Simulation summary

Co₂Cu₂Ni in C2/m, #12
functional: LDA
remark: another spin order may be lower
magnetic moment: 3.64 μB/formula unit

CuMnV₂S₇ in C2, #5
functional: r2SCAN+rVV10
remark: another spin order may be lower
total spin moment: 4.10 μB/formula unit

Na₂(N₃)F in C2/m, #12
functional: r2SCAN
total spin moment: 0.00 μB/formula unit

Ag₃VO₄ in P2₁2₁2, #18
functional: r2SCAN
total magnetic moment per formula unit: 0.00 μB